Simulation summary

crystal; space group; system; theory; remark; result
In3AuPt2Y3; P-62m, hexagonal; -; DFT-r2SCAN; -; bulk modulus 104 GPa
Rh2ScGe; I4/mmm, tetragonal; (101) face, half a layer of Ge termination above Rh; DFT-r2SCAN; -; outer atoms move out from slab middle (Ge) -0.21 Å
chalcopyrite SnMgAs2; I-42d, tetragonal; -; DFT-HSE06; -; "theoretical least direct gap 1.30 eV; theoretical band gap with spin-orbit coupling 1.22 eV"
TiMoWC3; P-6, hexagonal; -; DFT-r2SCAN; -; theoretical band gap 0.0 eV
LaCrGeO5; Pbam; -; r2SCAN+U; -; "largest spin moment within a sphere 2.40 μB; best other order less best altermagnet -42 meV per magnetic atom"
AgBa2LiSb2; P-6m2, hexagonal; -; PET-MAD-S 1.6 (machine-learned potential); -; lowest optical phonon at the zone centre (negative if imaginary) 60.67 cm⁻¹
Mn2CaPN; Cmcm, orthorhombic; evaluated at temperature T = 300 K; DFT-r2SCAN; -; "frequency below which heat is carried in 100 nm grains (50%) 106 cm-1; frequency below which heat is carried in 100 nm grains (90%) 217 cm-1"
BiBaO2I; I4mm, tetragonal; -; DFT-r2SCAN; -; static dielectric constant 27
Ga2GeS; I-42d, tetragonal; -; PET-MAD-S 1.6 (machine-learned potential); -; "lowest optical phonon at the zone centre (negative if imaginary) 68.18 cm⁻¹; mean lattice thermal conductivity at 300 K 7.136 W/(m K); lattice thermal conductivity across the c axis at 300 K 7.212 W/(m K); lattice thermal conductivity along the c axis at 300 K 6.985 W/(m K); mean lattice thermal conductivity at 300 K with a single isotope of each element 7.240 W/(m K)"
C12H20O4; P2_1, monoclinic; -; r2SCAN+rVV10; -; "elastic constant (C11) 16.9 GPa; elastic constant (C12) 7.0 GPa; elastic constant (C13) 11.0 GPa; elastic constant (C22) 25.5 GPa; elastic constant (C23) 2.2 GPa; elastic constant (C33) 28.5 GPa"
C3H6NNaO4; P2_1/c, monoclinic; -; r2SCAN+rVV10; -; "elastic constant (C11) 49.9 GPa; elastic constant (C12) 17.8 GPa; elastic constant (C13) 11.2 GPa; elastic constant (C22) 94.3 GPa; elastic constant (C23) 7.6 GPa; elastic constant (C33) 36.9 GPa"
CoHf2P2; P6_3/mmc, hexagonal; -; DFT-r2SCAN; -; formation energy -1.2 eV per atom
Fe2Ni5Ga; Fmmm; -; DFT-r2SCAN; -; "resistivity times mean free path along worst axis 13.0 ×10⁻¹⁶ Ω m²; spin polarisation of current 61 %"
Zr3O3N2; Cm, monoclinic; S_N, site 2a: 0.09 0 0.18; DFT-HSE06; further charges may be stable; "transition level above valence band (+1/0) 3.84 eV; transition level below conduction band (+1/0) 0.04 eV"
Ca2PbO4; P-62m; -; DFT-r2SCAN; -; bulk modulus 115 GPa
LiB2N2H11; P2_1/c, monoclinic; electron carriers; HSE06 with spin–orbit coupling; -; "Seebeck coefficient at 300 K (doping 1e+18 per cm³) -611 μV/K; Seebeck coefficient at 300 K (doping 1e+19 per cm³) -414 μV/K; Seebeck coefficient at 300 K (doping 1e+20 per cm³) -232 μV/K; Seebeck coefficient at 300 K (doping 1e+21 per cm³) -77 μV/K"
LaGeSbO6; P312; -; DFT-r2SCAN; -; "refractive indices for light polarised (across c) 1.939; refractive indices for light polarised (along c) 1.882"
Ca2Rh5B4; Fmmm; neutral Rh vacancy, site 8e at 0.25 0.25 0, Rh-rich; DFT-r2SCAN; -; formation energy 2.9 eV
Bi2InNaCs2; Ibam, orthorhombic; -; r2SCAN+rVV10; -; "gap slope with pressure 125 meV/GPa; theoretical gap slope with log volume -2.08 eV; theoretical least direct gap slope with log volume -2.71 eV; hydrostatic bulk modulus 16.7 GPa"
PdRh3Sc4; R-3m, rhombohedral; -; DFT-r2SCAN; -; "field gradient Vzz (Pd) -0.48 ×10²¹ V/m²; field gradient's asymmetry (Pd) 0.00; quadrupole coupling size (Pd) 7.72 MHz; highest NQR line (Pd) 2.32 MHz"
ZnSn2O5; Cmcm; -; DFT-r2SCAN; -; "elastic constant (C44) 47.7 GPa; elastic constant (C55) 67.5 GPa; elastic constant (C66) 35.7 GPa"
LaZn3Si2; C2/m; -; DFT-r2SCAN; -; "unscreened plasma energy of free electrons 3.47 eV; least unscreened plasma energy over polarisations 3.13 eV; lowest plasmon 14.08 eV; plasmonic quality −ε1/ε2 at 633 nm 0.03; sunlight absorbed by an opaque piece 41 %; daylight through a 10 nm film 20 %"
Si2CSn; Fmm2, orthorhombic; (010) in-plane biaxial strain of +3%, no out-of-plane cell relaxation; BEEF-vdW; without LO-TO splitting; highest zone-center phonon 637 cm⁻¹
crystalline Ti3TaC4 on amorphous HfSiO4 with 2 O/nm² between them; -; -; r2SCAN with HSE06 band edges; "a learned potential made the glass; doubtful"; hole barrier 4.656 eV